DFT results

formula  space group  functional  remark  bulk over shear modulus  longitudinal sound speed [km/s]  transverse sound speed [km/s]  mean sound speed [km/s]  Debye temperature [K]  minimum lattice thermal conductivity [W/(m K)]
SrScGa4  P6/mmm  r2SCAN meta-GGA  metallic, and in good metals electrons carry most of the heat  1.41  4.85  2.93  3.24  345  0.76